{"formula": "RbRhNpS3", "sg": "P21/m, no. 11", "xc": "r2SCAN+rVV10", "distance to the convex hull [meV atom⁻¹]": 93, "atomization energy per atom [eV per atom]": 4.85, "density of states at the Fermi energy [per eV per atom]": 0.43, "unrenormalised electronic heat capacity coefficient [mJ/(mol K²)]": 6.06, "crystallographic density Dx [g/cc]": 5.53, "formation energy per atom including spin-orbit coupling [eV per atom]": -1.371}
{"formula": "TiMo2Se2Te4", "sg": "P-6m2, no. 187", "xc": "PBEsol+DMFT", "Sommerfeld constant [mJ/(mol K²)]": 6.552}
{"formula": "SrNp4O12", "sg": "C2/m, no. 12", "xc": "r²SCAN", "distance to the convex hull [meV atom⁻¹]": 64, "atomization energy per atom [eV per atom]": 6.29, "density of states at the Fermi energy [per eV per atom]": 0.09, "unrenormalised electronic heat capacity coefficient [mJ/(mol K²)]": 3.6, "crystallographic density Dx [g/cc]": 6.95, "formation energy per atom including spin-orbit coupling [eV per atom]": -3.201}
{"formula": "Fe4Co3", "sg": "R-3m, no. 166", "xc": "r²SCAN", "distance to the convex hull [meV atom⁻¹]": 26, "atomization energy per atom [eV per atom]": 4.87, "density of states at the Fermi energy [per eV per atom]": 0.39, "unrenormalised electronic heat capacity coefficient [mJ/(mol K²)]": 6.51, "crystallographic density Dx [g/cc]": 8.32}
{"formula": "Sc5Zr3N8", "sg": "R-3m", "case": "element: N", "xc": "r2SCAN, harmonic, at constant volume", "constant-volume heat capacity at 298 K (r2SCAN, harmonic approximation) [J/(mol K)]": 304}
{"formula": "Cu3V4Te8", "sg": "R3m, no. 160", "xc": "r²SCAN", "distance to the convex hull [meV atom⁻¹]": 49, "atomization energy per atom [eV per atom]": 3.63, "density of states at the Fermi energy [per eV per atom]": 0.60, "unrenormalised electronic heat capacity coefficient [mJ/(mol K²)]": 21.3, "crystallographic density Dx [g/cc]": 6.40, "formation energy per atom including spin-orbit coupling [eV per atom]": -0.387}
{"formula": "Ta2Ir3Co3", "sg": "Pm, no. 6", "xc": "PBEsol+DMFT", "Sommerfeld constant [mJ/(mol K²)]": 15.352}
{"formula": "Ba4Co6F19", "sg": "C2, no. 5", "xc": "r2SCAN+U", "constant-volume heat capacity at 50 K [J/(mol K)]": 139, "constant-volume heat capacity at 100 K [J/(mol K)]": 351, "constant-volume heat capacity at 200 K [J/(mol K)]": 568, "constant-volume heat capacity at 298 K [J/(mol K)]": 644, "constant-volume heat capacity at 600 K [J/(mol K)]": 702, "constant-volume heat capacity at 1000 K [J/(mol K)]": 716}